Compound & Space group & Theory & Calculated energy gap [eV] \\
\hline
triclinic BrClI3Nb & P-1 & r2SCAN+rVV10 & 1.24 \\